Computed values

Task: estimate the DFT-r2SCAN result for Sc3PtAu2 [P4/mmm].
Answer: states at Fermi level with spin-orbit coupling 0.58 per eV per atom

Q: What does DFT-r2SCAN give for YWN3 [Cmcm]?
A: The nearest neighbours (W–N) is 1.82 Å and the nearest neighbours (Y–N) is 2.38 Å.